{"compound": "Zr4Ta3Hf", "space_group": "Cmmm", "method": "MACE-MPA-0 (machine-learned potential)", "cell volume V [Å³]": 338.2, "number of formula units Z": 2, "volume per atom [Å³]": 21.14}
{"compound": "Nb2CN", "space_group": "P4/mmm", "method": "r2SCAN", "cell volume V [Å³]": 43.94, "number of formula units Z": 1, "volume per atom [Å³]": 10.99}